- Hf3Rh4 [R-3]: r2SCAN interband ε2 at 0.5 eV 72, interband ε2 at 0.75 eV 51, interband ε2 at 1 eV 35, interband ε2 at 1.25 eV 27, interband ε2 at 1.5 eV 27, interband ε2 at 2 eV 19
- PtSnSb [P2/m]: r2SCAN interband ε2 at 0.5 eV 47, interband ε2 at 0.75 eV 28, interband ε2 at 1 eV 24, interband ε2 at 1.25 eV 22, interband ε2 at 1.5 eV 20, interband ε2 at 2 eV 19
- YPd2Zn9 [I41/amd]: r2SCAN interband ε2 at 3 eV 16, interband ε2 at 5 eV 4.9
- YNiGe2 [Cmcm]: r2SCAN interband ε2 at 3 eV 13, interband ε2 at 5 eV 11
- Mg8RhZn2 [C2/m]: r2SCAN interband ε2 at 3 eV 8.7, interband ε2 at 5 eV 2.2
- VMnAl [I4mm]: r2SCAN interband ε2 at 0.5 eV 56, interband ε2 at 0.75 eV 18, interband ε2 at 1 eV 13, interband ε2 at 1.25 eV 21, interband ε2 at 1.5 eV 26, interband ε2 at 2 eV 24
- Zr3Pd2ZnAl3 [P-62m]: r2SCAN interband ε2 at 0.5 eV 40, interband ε2 at 0.75 eV 37, interband ε2 at 1 eV 43, interband ε2 at 1.25 eV 47, interband ε2 at 1.5 eV 30, interband ε2 at 2 eV 22
- Zr4C2S [R-3m]: r2SCAN interband ε2 at 3 eV 11, interband ε2 at 5 eV 9.5
- Ta2PtSe4S2 [C2/m]: r²SCAN+rVV10 interband ε2 at 3 eV 9.0, interband ε2 at 5 eV 10
- Sr2PdPt2 [C2/c]: r2SCAN interband ε2 at 3 eV 9.8, interband ε2 at 5 eV 6.3
- CaRh2Bi2 [P21/m]: r2SCAN interband ε2 at 0.5 eV 69, interband ε2 at 0.75 eV 51, interband ε2 at 1 eV 34, interband ε2 at 1.25 eV 24, interband ε2 at 1.5 eV 18, interband ε2 at 2 eV 13
- SrPt3P [P4mm]: r2SCAN interband ε2 at 3 eV 10, interband ε2 at 5 eV 5.7
- Pd5AlGe [P4/mmm]: r2SCAN interband ε2 at 0.5 eV 15, interband ε2 at 0.75 eV 19, interband ε2 at 1 eV 23, interband ε2 at 1.25 eV 37, interband ε2 at 1.5 eV 28, interband ε2 at 2 eV 29
- SrNi4GeP2 [P4/mmm]: r2SCAN interband ε2 at 0.5 eV 44, interband ε2 at 0.75 eV 38, interband ε2 at 1 eV 33, interband ε2 at 1.25 eV 24, interband ε2 at 1.5 eV 19, interband ε2 at 2 eV 14
- Fe2Ni [Cmcm]: r2SCAN interband ε2 at 0.5 eV 35, interband ε2 at 0.75 eV 33, interband ε2 at 1 eV 27, interband ε2 at 1.25 eV 22, interband ε2 at 1.5 eV 22, interband ε2 at 2 eV 19
- Ag3Al7 [P-1]: r2SCAN interband ε2 at 0.5 eV 123, interband ε2 at 0.75 eV 75, interband ε2 at 1 eV 52, interband ε2 at 1.25 eV 41, interband ε2 at 1.5 eV 36, interband ε2 at 2 eV 24
- La2RuPt3Ga4 [P-4m2]: r2SCAN interband ε2 at 0.5 eV 54, interband ε2 at 0.75 eV 43, interband ε2 at 1 eV 39, interband ε2 at 1.25 eV 31, interband ε2 at 1.5 eV 22, interband ε2 at 2 eV 18
- Cu3Au4Ga [Pmma]: r2SCAN interband ε2 at 0.5 eV 97, interband ε2 at 0.75 eV 45, interband ε2 at 1 eV 26, interband ε2 at 1.25 eV 12, interband ε2 at 1.5 eV 6.9, interband ε2 at 2 eV 6.2
- Ca3Pd3Cu2 [Cmcm]: r2SCAN interband ε2 at 3 eV 8.1, interband ε2 at 5 eV 4.4
- Ca2Ag4In5 [Immm]: r2SCAN interband ε2 at 0.5 eV 94, interband ε2 at 0.75 eV 59, interband ε2 at 1 eV 39, interband ε2 at 1.25 eV 28, interband ε2 at 1.5 eV 27, interband ε2 at 2 eV 20
- La2CoGaSn [P4/mmm]: r2SCAN interband ε2 at 0.5 eV 43, interband ε2 at 0.75 eV 43, interband ε2 at 1 eV 48, interband ε2 at 1.25 eV 38, interband ε2 at 1.5 eV 25, interband ε2 at 2 eV 15
- Co3Ni2 [R-3m]: r2SCAN interband ε2 at 0.5 eV 63, interband ε2 at 0.75 eV 51, interband ε2 at 1 eV 39, interband ε2 at 1.25 eV 29, interband ε2 at 1.5 eV 25, interband ε2 at 2 eV 20
- Mg2Rh2Ga3 [C2/m]: r2SCAN interband ε2 at 0.5 eV 69, interband ε2 at 0.75 eV 46, interband ε2 at 1 eV 36, interband ε2 at 1.25 eV 26, interband ε2 at 1.5 eV 18, interband ε2 at 2 eV 13
- MgMn2RuC [P4/mmm]: r2SCAN interband ε2 at 0.5 eV 32, interband ε2 at 0.75 eV 27, interband ε2 at 1 eV 18, interband ε2 at 1.25 eV 23, interband ε2 at 1.5 eV 23, interband ε2 at 2 eV 15
- Sr3YSn12 [P4/mmm]: r2SCAN interband ε2 at 0.5 eV 129, interband ε2 at 0.75 eV 99, interband ε2 at 1 eV 80, interband ε2 at 1.25 eV 51, interband ε2 at 1.5 eV 38, interband ε2 at 2 eV 19
- CaIrGa [Pnma]: r2SCAN interband ε2 at 0.5 eV 47, interband ε2 at 0.75 eV 33, interband ε2 at 1 eV 27, interband ε2 at 1.25 eV 26, interband ε2 at 1.5 eV 22, interband ε2 at 2 eV 24
- HfZrPd [P4/nmm]: r2SCAN interband ε2 at 0.5 eV 30, interband ε2 at 0.75 eV 35, interband ε2 at 1 eV 39, interband ε2 at 1.25 eV 28, interband ε2 at 1.5 eV 29, interband ε2 at 2 eV 29
- V3Mo2Al [P4/mmm]: r2SCAN interband ε2 at 0.5 eV 54, interband ε2 at 0.75 eV 54, interband ε2 at 1 eV 62, interband ε2 at 1.25 eV 57, interband ε2 at 1.5 eV 50, interband ε2 at 2 eV 33
- Sc2MgHfRh4 [R-3m]: r2SCAN interband ε2 at 0.5 eV 91, interband ε2 at 0.75 eV 51, interband ε2 at 1 eV 42, interband ε2 at 1.25 eV 32, interband ε2 at 1.5 eV 21, interband ε2 at 2 eV 11
- Ru2TaGe [I4/mmm]: r2SCAN interband ε2 at 3 eV 35, interband ε2 at 5 eV 16
- SrCaGaSi [Amm2]: r2SCAN interband ε2 at 3 eV 12, interband ε2 at 5 eV 6.0
- SrIr4Ga6 [P-6m2]: r2SCAN interband ε2 at 3 eV 12, interband ε2 at 5 eV 7.6